With r2SCAN+rVV10, we obtain for the (100) surface of cubic Au$_3$TaTe$_4$ (space group P$\bar{4}$3m, cubic) a surface ionization energy of 4.5 eV.
With r2SCAN meta-GGA, we obtain for Sn in place of Si at the interface of TiN(001) on Si(001) (1.35×10¹⁴ per cm²) (remark: an idealized interface; this method failed its lab check) an energy relative to the main interface site (in place of Si, in the interior of Si) of 0.48 eV, an energy relative to the main interface site (in place of Si, in the seventh atomic layer of Si) of 0.46 eV, an energy relative to the main interface site (in place of Si, in the third atomic layer of Si) of 0.11 eV, an energy relative to the main interface site (in place of Si, in the second atomic layer of Si) of 0.08 eV and an energy relative to the main interface site (in place of Si, in the first atomic layer of Si) of 0.00 eV.
With r2SCAN meta-GGA, we obtain for tetragonal Sr$_2$Ag$_2$SeSF$_2$ (space group P4mm, tetragonal) (remark: signs depend on the cell's orientation) an ions' part of the Pockels coefficient (r33) of 0.50 pm/V, an ions' part of the Pockels coefficient (r13) of -0.03 pm/V and an ions' part of the Pockels coefficient (r51) of 0.16 pm/V.
Calculations on monoclinic Fr$_4$CmO$_4$ (space group C2/m, monoclinic) with r2SCAN+rVV10 yield a mean Bader basin volume (Fr) of 37.7 Å³, a mean Bader basin volume (Cm) of 17.0 Å³ and a mean Bader basin volume (O) of 16.1 Å³.
Calculations on CsAuGa2 (space group Cmcm) with r2SCAN meta-GGA yield an electrons per atom (filled shells, Cs 5p) of 5.9, a band centre from the Fermi level (filled shells, Cs 5p) of -10.11 eV, an electrons per atom (filled shells, Au 5d) of 9.6, a band centre from the Fermi level (filled shells, Au 5d) of -5.18 eV, an electrons per atom (filled shells, Ga 4s) of 1.4 and a band centre from the Fermi level (filled shells, Ga 4s) of -5.93 eV.
With r2SCAN meta-GGA, we obtain for monoclinic Li$_3$Mg$_2$ReO$_6$ (space group C2/m, monoclinic) an electrons per atom (filled shells, Re 5d) of 4.4, a band centre from the valence band top (filled shells, Re 5d) of -4.82 eV, an electrons per atom (filled shells, O 2p) of 5.2 and a band centre from the valence band top (filled shells, O 2p) of -4.33 eV.
With HSE06 hybrid DFT, we obtain for Cl<sub>3</sub>CoIMn (space group P1) (remark: not the ground state) a largest spin moment on one atom of 4.524 μB.
With r2SCAN meta-GGA, we obtain for triclinic CaMoON$_2$ (space group P1, triclinic) an energy above hull of 89 meV/atom, a cohesive energy of 5.49 eV/atom and a density of 4.86 g/cm³.
With DFT-LDA, we obtain for C3H12TlN (space group R3m) (at 3 GPa) (remark: doubtful) a hole mass (harmonic mean over directions) of 1.017 m_e.
With HSE06 hybrid DFT, we obtain for triclinic CsMnTiS$_3$ (space group P$\bar{1}$, triclinic) a calculated least direct gap of 1.90 eV.
With HSE06 hybrid DFT, we obtain for a S vacancy in orthorhombic BaTeS$_3$ (space group Pnma, orthorhombic) (8d site (0.12, 0.51, 0.84)) (remark: further charges may be stable) a transition level above valence band (+2/0) of 0.90 eV and a transition level below conduction band (+2/0) of 1.78 eV.
Calculations on cubic MnCoPtZn (space group F$\bar{4}$3m, cubic) with r2SCAN meta-GGA yield an absorption of a small sphere in water (400 to 700 nm) of 13 μm²/μm³ and an absorption of a small sphere in water (700 to 1350 nm) of 4.8 μm²/μm³.